DFT results

Q: What does r2SCAN give for cubic HfRuAl<sub>3</sub> [#221]?
A: The Im ε<sub>inter</sub> at ħω = 0.5 eV is 50, the Im ε<sub>inter</sub> at ħω = 0.75 eV is 39, the Im ε<sub>inter</sub> at ħω = 1 eV is 43, the Im ε<sub>inter</sub> at ħω = 1.25 eV is 25, the Im ε<sub>inter</sub> at ħω = 1.5 eV is 19 and the Im ε<sub>inter</sub> at ħω = 2 eV is 20.

Task: estimate the r2SCAN result for hexagonal Pd<sub>6</sub>In<sub>2</sub>P [#189].
Answer: D(E<sub>F</sub>) 0.33 per eV per atom

Q: What does BEEF-vdW give for orthorhombic Sr<sub>3</sub>Ca<sub>3</sub>Zn<sub>2</sub> [#25] (remark: doubtful: it includes the strain energy of another functional's geometry)?
A: The energy per atom referenced to the Pmma atomic arrangement is -1.771 meV per atom.

Task: estimate the r2SCAN result for hexagonal Y<sub>3</sub>Mg<sub>3</sub>IrPdCu (11-20) [#174] (Y-terminated, with Y and IrPdCu beneath and, on the other side, Y-terminated, with Mg beneath).
Answer: surface energy γ̄ (mean of top and bottom surfaces) 1.15 J/m^2 and half the trace of the mean surface stress tensor (tensile positive) 0.9 N/m

Q: What does r2SCAN give for tetragonal Sc<sub>3</sub>HfNi<sub>4</sub> [#139]?
A: The Im ε<sub>inter</sub> at ħω = 0.5 eV is 17, the Im ε<sub>inter</sub> at ħω = 0.75 eV is 13, the Im ε<sub>inter</sub> at ħω = 1 eV is 16, the Im ε<sub>inter</sub> at ħω = 1.25 eV is 9.6, the Im ε<sub>inter</sub> at ħω = 1.5 eV is 6.8 and the Im ε<sub>inter</sub> at ħω = 2 eV is 7.5.

Task: estimate the r2SCAN result for orthorhombic MgNiB<sub>4</sub> [#55].
Answer: ΔE<sub>f</sub> -0.18 eV per atom

Q: What does r²SCAN+rVV10 give for orthorhombic KCeAuS<sub>3</sub> [#63]?
A: The electron occupation of the 3p subshell per potassium atom is 6.0, the centre of gravity of the occupied K 3p states with respect to the top of the valence band is -13.19 eV, the electron occupation of the 5d subshell per cerium atom is 2.2, the electron occupation of the 4f subshell per cerium atom is 1.1, the centre of gravity of the occupied Ce 4f states with respect to the top of the valence band is -0.77 eV and the electron occupation of the 5d subshell per gold atom is 9.5.

Q: What does LAK give for cubic Ir<sub>2</sub>HgGa [#225] (remark: doubtful)?
A: The reflectance (589 nm) is 48.94 %, the n(589 nm) is 2.588 and the extinction coefficient κ (λ = 589 nm) is 2.721.

Task: estimate the r²SCAN+rVV10 result for SI2O6 [C2/c].
Answer: distance to the convex hull 0.0 meV per atom, atomization energy per atom 3.28 eV per atom, mass density 4.44 g/cm^3 and heat of formation with spin-orbit effects included -0.719 eV per atom

Task: estimate the r2SCAN result for tetragonal Mn<sub>2</sub>Pd<sub>9</sub>In [#123].
Answer: D(E<sub>F</sub>) 0.73 per eV per atom

Task: estimate the strained cells' stresses (r²SCAN) result for tetragonal BaLa<sub>2</sub>ZnS<sub>5</sub> [#140].
Answer: longitudinal elastic stiffness given to AMSET 109 GPa

Task: estimate the r²SCAN+rVV10 result for hexagonal Zn<sub>2</sub>In<sub>2</sub>S<sub>5</sub> [#186] (T = 300 K).
Answer: median v<sub>g</sub> of heat-carrying phonons along the direction of lowest κ 1.9 km s⁻¹ and median lifetime of heat-carrying phonons along the direction of lowest thermal conductivity 73 ps

Q: What does r2SCAN give for hexagonal YNi<sub>6</sub>Ga<sub>4</sub> [#187]?
A: The D(E<sub>F</sub>) is 0.62 per eV per atom.

Q: What does PET-OMat-S (machine-learned potential) give for orthorhombic HfTi<sub>4</sub>N<sub>5</sub> [#71] (+1% [010] uniaxial strain)?
A: The volume is 10.1 Å³/atom.

Task: estimate the r2SCAN result for triclinic NaFeHfS<sub>3</sub> [#2].
Answer: cohesive energy E<sub>c</sub> including the spin-orbit interaction 4.78 eV per atom

Task: estimate the r2SCAN result for trigonal KInSiF<sub>6</sub> [#149].
Answer: theoretical smallest direct gap 4.59 eV

Q: What does r2SCAN give for cubic SrGaF<sub>6</sub> [#225]?
A: The T<sub>C</sub> is 59 K, the MFA critical temperature T<sub>c</sub> is 131 K, the Weiss temperature is 131 K and the magnon bandwidth is 567 meV.

Task: estimate the r²SCAN+rVV10 result for monoclinic CaAgZnCl<sub>5</sub> [#15].
Answer: V<sub>zz</sub> at the Ag nucleus 8.79 ×10²¹ V/m², η of the EFG at Ag 0.82, V<sub>zz</sub> at the Ca nucleus 1.93 ×10²¹ V/m², η of the EFG at Ca 0.78, Ca quadrupolar coupling constant C<sub>Q</sub> (absolute value) 1.91 MHz and frequency of the uppermost Ca NQR line 0.382 MHz

Task: estimate the CHGNet 0.3.0 (machine-learned potential) result for monoclinic Ba<sub>3</sub>Ti<sub>3</sub>PO<sub>8</sub> [#8] (short dopant–dopant distance).
Answer: pair interaction energy (negative = attractive) -3.338 eV

Q: What does r²SCAN+rVV10 give for C₃H₇ClOSn [P2₁/c]?
A: The electron band mass is 1.50 m_e.

Task: estimate the r²SCAN+rVV10, for the best-conducting or the mean polarisation result for tetragonal Sr<sub>2</sub>NbO<sub>4</sub> [#139].
Answer: energy of the lowest-lying plasmon mode for the most conducting or the mean polarization 1.73 eV

Task: estimate the r²SCAN+rVV10 result for the 237Np Mössbauer spectrum of NpTe2 [P4/nmm].
Answer: δ<sub>IS</sub> (Np, rel. to NpAl<sub>2</sub>) 29 mm/s

Q: What does r²SCAN+U give for monoclinic Mn<sub>5</sub>O<sub>8</sub> [#12] (T = 600 K)?
A: The Λ<sub>median</sub> of heat-carrying phonons is 21 nm, the median group velocity of heat-carrying phonons is 4.1 km s⁻¹ and the median lifetime of heat-carrying phonons is 4.8 ps.

Q: What does r²SCAN+rVV10 give for triclinic Ba<sub>2</sub>YGaS<sub>5</sub> [#2]?
A: The nearest-neighbour bond length d(Ga–S) is 2.22 Å, the nearest-neighbour bond length d(Y–S) is 2.67 Å and the nearest-neighbour bond length d(Ba–S) is 3.11 Å.